DFT results

According to r2SCAN, AuBa$_2$Ga$_3$Ge$_4$ (space group P-4m2) has an energy above hull of 71 meV/atom, a cohesive energy of 3.60 eV/atom, a states at Fermi level of 0.33 per eV per atom, an unenhanced Sommerfeld coefficient of 7.7 mJ/(mol K²), a density of 7.07 g/cm³ and a formation energy with spin-orbit coupling of -0.447 eV/atom.

According to r2SCAN, a-TaCu (remark: a learned potential made the glass; some cells are partly ordered) has a vibrational entropy at 300 K of 4.49 k_B per atom and a zero-point energy of 27.0 meV/atom.

According to r2SCAN, AlN$_2$Zr$_4$ (space group Cmcm) has an energy above hull of 53 meV/atom, a cohesive energy of 6.42 eV/atom, a states at Fermi level of 0.37 per eV per atom, an unenhanced Sommerfeld coefficient of 6.16 mJ/(mol K²) and a density of 6.29 g/cm³.

According to PBEsol+DMFT, CoLu (space group P2$_1$/m) has an electronic heat capacity coefficient γ of 5.552 mJ/(mol K²).